| Formula | Symmetry | Functional | Result |
|---|---|---|---|
| Sc<sub>2</sub>NbC<sub>2</sub> | R-3m | r2SCAN | volume of the conventional unit cell (hexagonal axes) 221.0 Å³; number of atoms in the cell 15; volume per atom 14.73 Å³ |
| KIr<sub>2</sub>Si<sub>2</sub> | I4/mmm | r2SCAN | unit cell volume (10 atoms) 184.8 Å³; volume per atom 18.48 Å³ |
| BaMgAl<sub>3</sub> | F222 | OFR2 | cell volume V 492.5 Å³; number of atoms in the cell 20 |
| Ba<sub>4</sub>N<sub>2</sub>HI | R-3m | HSE06 | conventional cell volume (hexagonal axes) 666.2 Å³; number of atoms in the cell 24 |